[r2SCAN meta-GGA] Hf2TiNb4C5 (P-1): unit cell volume (Z = 1) = 158.4 Å³
[DFT (PBEsol)] orthorhombic Ga₃AlN₄ (No. 38): unit cell volume = 178.2 Å³, number of formula units Z = 2
[r2SCAN+U] tetragonal Mn₂CaBaO₅ (No. 123): unit cell volume (9 atoms) = 112.1 Å³, volume per atom = 12.46 Å³
[vdW-DF3-opt2] monoclinic Hg₃Bi₂S₂Cl₈ (No. 12): unit cell volume (Z = 2) = 800.1 Å³
[HSEsol] orthorhombic CdSmCsSe₃ (No. 63): unit cell volume (Z = 4) = 759.6 Å³
[r2SCAN meta-GGA] NaCa2BiH2 (Cmcm): unit cell volume = 532.1 Å³, number of formula units Z = 4, volume per atom = 22.17 Å³
[r2SCAN meta-GGA] cubic nickel (No. 225): unit cell volume = 42.00 Å³, number of atoms in the cell = 4
[r2SCAN+U] triclinic VCu₂₃O₂₄ (No. 2): unit cell volume (48 atoms) = 520.3 Å³
[r2SCAN meta-GGA] tetragonal AlGaSc₂N₄ (No. 99): unit cell volume = 82.32 Å³, number of formula units Z = 1
[r2SCAN+U] monoclinic Mo₃Cs₂O₁₀ (No. 15): unit cell volume (60 atoms) = 1173 Å³
[DFT (PBE)] Nb5Sn3 (I4/mcm): unit cell volume = 631.6 Å³, number of formula units Z = 4
[r2SCAN+rVV10] Na2CdSiSe4 (I-42m): unit cell volume = 373.8 Å³, number of atoms in the cell = 16